Simulation summary

Formula, Space group, Method, Result
IrMg3Pt2Y3, P-62m, r2SCAN, states at Fermi level with spin-orbit coupling 0.59 per eV per atom; cohesive energy with spin-orbit coupling 4.67 eV/atom
O10Pa4Pu, R-3m, r2SCAN, states at Fermi level with spin-orbit coupling 0.73 per eV per atom
Al2MnNi2Pt2Ti, P-4m2, r2SCAN, states at Fermi level with spin-orbit coupling 0.59 per eV per atom; cohesive energy with spin-orbit coupling 5.06 eV/atom
Ca2Pt3ZnGa4, P-4m2, r2SCAN, states at Fermi level with spin-orbit coupling 0.45 per eV per atom
Hf2InZn, P4/mmm, r2SCAN, states at Fermi level with spin-orbit coupling 0.78 per eV per atom
Al2HfPt4Zr, P-6m2, r2SCAN, states at Fermi level with spin-orbit coupling 0.45 per eV per atom; cohesive energy with spin-orbit coupling 6.15 eV/atom
Mo5W4, I4/mmm, r2SCAN, states at Fermi level with spin-orbit coupling 0.43 per eV per atom
Ag2LaSn2, I4/mmm, r2SCAN, states at Fermi level with spin-orbit coupling 0.26 per eV per atom
BiGaO6Sb, P-31c, r2SCAN, states at Fermi level with spin-orbit coupling 0.23 per eV per atom
CaIrGe, Pnma, r2SCAN, states at Fermi level with spin-orbit coupling 0.47 per eV per atom
Mg2N4TaTi, P2/m, r2SCAN, states at Fermi level with spin-orbit coupling 0.25 per eV per atom; cohesive energy with spin-orbit coupling 5.78 eV/atom
Au4Ca3Mg, P4/mmm, r2SCAN, states at Fermi level with spin-orbit coupling 0.49 per eV per atom
Na15Sn4, I-43d, r2SCAN, states at Fermi level with spin-orbit coupling 0.50 per eV per atom
InTl4Y5, P4/mmm, r2SCAN, states at Fermi level with spin-orbit coupling 0.62 per eV per atom
Mg4Pt5In, P4/mmm, r2SCAN, states at Fermi level with spin-orbit coupling 0.25 per eV per atom
Ta4Mo, I4/m, r2SCAN, states at Fermi level with spin-orbit coupling 1.04 per eV per atom
CSc2Sn, R-3m, r2SCAN, states at Fermi level with spin-orbit coupling 0.38 per eV per atom
La2RhAu3Ga4, P-4m2, r2SCAN, states at Fermi level with spin-orbit coupling 0.54 per eV per atom
PtZn5, Cmmm, r2SCAN, states at Fermi level with spin-orbit coupling 0.24 per eV per atom; cohesive energy with spin-orbit coupling 2.34 eV/atom
Au2Ho5Sb, I4/mcm, r2SCAN, states at Fermi level with spin-orbit coupling 0.78 per eV per atom
Mg4Sn3Zn, P4/mmm, r2SCAN, states at Fermi level with spin-orbit coupling 0.37 per eV per atom
GaPtY2, P4/mmm, r2SCAN, states at Fermi level with spin-orbit coupling 0.41 per eV per atom
Fe4Ni5Pt, C2/m, r2SCAN, states at Fermi level with spin-orbit coupling 0.59 per eV per atom; cohesive energy with spin-orbit coupling 4.79 eV/atom
Ag2SbTe2, P-1, r2SCAN+rVV10, states at Fermi level with spin-orbit coupling 0.011 per eV per atom
GaIrRuTa, I-4m2, r2SCAN, states at Fermi level with spin-orbit coupling 0.26 per eV per atom
AcHNiSb, P3m1, r2SCAN, states at Fermi level with spin-orbit coupling 0.45 per eV per atom
Ag2AuSiTe4, I-42m, r2SCAN+rVV10, states at Fermi level with spin-orbit coupling 0.58 per eV per atom
Mg5InSn2, Immm, r2SCAN, states at Fermi level with spin-orbit coupling 0.34 per eV per atom
CuAgAuIn, F-43m, r2SCAN, states at Fermi level with spin-orbit coupling 0.26 per eV per atom
Ru5Ta6W, Immm, r2SCAN, states at Fermi level with spin-orbit coupling 0.82 per eV per atom; cohesive energy with spin-orbit coupling 7.29 eV/atom
orthorhombic SnTi3, -, r2SCAN, states at Fermi level with spin-orbit coupling 0.72 per eV per atom
As4Hf2Ni2Pt2Ti, Pm, r2SCAN, states at Fermi level with spin-orbit coupling 0.25 per eV per atom